First-principles data

Task: estimate the r²SCAN result for Sr2NiPtZn6 in Fm-3m.
Answer: Ni 3d electron count per atom (filled states) 9.1, centre of gravity of the occupied Ni 3d states with respect to the Fermi energy -2.32 eV, Pt 5d electron count per atom (filled states) 9.4, centre of gravity of the occupied Pt 5d states with respect to the Fermi energy -3.76 eV, Zn 3d electron count per atom (filled states) 10 and centre of gravity of the occupied Zn 3d states with respect to the Fermi energy -7.35 eV

Q: What does r2SCAN+U give for Ba2FeTeO6 in I4/mmm?
A: The Ba 5p electron count per atom (filled states) is 5.9, the barium 5p band centre (filled states only, valence band top at zero) is -11.68 eV, the Fe 3d electron count per atom (filled states) is 6.2, the iron 3d band centre (filled states only, valence band top at zero) is -3.57 eV, the Te 5s electron count per atom (filled states) is 0.7 and the tellurium 5s band centre (filled states only, valence band top at zero) is -10.63 eV.

Q: What does r2SCAN+rVV10 give for CdF2·2H2O in C2/m?
A: The F 2p electron count per atom (filled states) is 5.7 and the fluorine 2p band centre (filled states only, valence band top at zero) is -2.09 eV.

Task: estimate the r²SCAN result for NbAuB in Cmcm.
Answer: Nb 4d electron count per atom (filled states) 4.2, centre of gravity of the occupied Nb 4d states with respect to the Fermi energy -3.43 eV, Au 5d electron count per atom (filled states) 9.6, centre of gravity of the occupied Au 5d states with respect to the Fermi energy -5.03 eV, B 2p electron count per atom (filled states) 2.5 and centre of gravity of the occupied B 2p states with respect to the Fermi energy -5.21 eV

Q: What does r²SCAN give for Ba2ZnAlF9 in Pnma?
A: The F 2p electron count per atom (filled states) is 5.8 and the fluorine 2p band centre (filled states only, valence band top at zero) is -2.25 eV.

Task: estimate the r²SCAN result for HfZrRhCu in F-43m.
Answer: Cu 3d electron count per atom (filled states) 9.6 and centre of gravity of the occupied Cu 3d states with respect to the Fermi energy -3.55 eV

Task: estimate the r²SCAN result for YMg6Ag4 in P-6m2.
Answer: Y 4d electron count per atom (filled states) 2.4, centre of gravity of the occupied Y 4d states with respect to the Fermi energy -1.28 eV, Ag 4d electron count per atom (filled states) 9.9 and centre of gravity of the occupied Ag 4d states with respect to the Fermi energy -5.37 eV

Q: What does r2SCAN+rVV10 give for Ba2NCl in R-3m?
A: The Ba 5p electron count per atom (filled states) is 5.9, the barium 5p band centre (filled states only, valence band top at zero) is -12.60 eV, the N 2p electron count per atom (filled states) is 4.8, the nitrogen 2p band centre (filled states only, valence band top at zero) is -0.48 eV, the Cl 3p electron count per atom (filled states) is 5.7 and the chlorine 3p band centre (filled states only, valence band top at zero) is -4.76 eV.

Q: What does r²SCAN give for ordered Cu3In0.5Ga0.5 in Pmm2?
A: The Ga 4s electron count per atom (filled states) is 1.4, the centre of gravity of the occupied Ga 4s states with respect to the Fermi energy is -7.12 eV, the Ga 4p electron count per atom (filled states) is 2.9 and the centre of gravity of the occupied Ga 4p states with respect to the Fermi energy is -3.85 eV.

Task: estimate the r²SCAN result for VPd3Pt in Cmcm.
Answer: V 3d electron count per atom (filled states) 3.7, centre of gravity of the occupied V 3d states with respect to the Fermi energy -2.08 eV, Pd 4d electron count per atom (filled states) 9.3, centre of gravity of the occupied Pd 4d states with respect to the Fermi energy -3.01 eV, Pt 5d electron count per atom (filled states) 9.0 and centre of gravity of the occupied Pt 5d states with respect to the Fermi energy -3.49 eV

Q: What does r2SCAN+rVV10 give for Rb2AgBrCl3 in Amm2?
A: The Cl 3p electron count per atom (filled states) is 5.6 and the chlorine 3p band centre (filled states only, valence band top at zero) is -2.15 eV.

Task: estimate the r²SCAN result for Er2Te4SO14 in P-1.
Answer: S 3p electron count per atom (filled states) 1.2, sulfur 3p band centre (filled states only, valence band top at zero) -6.27 eV, O 2p electron count per atom (filled states) 4.9 and oxygen 2p band centre (filled states only, valence band top at zero) -2.62 eV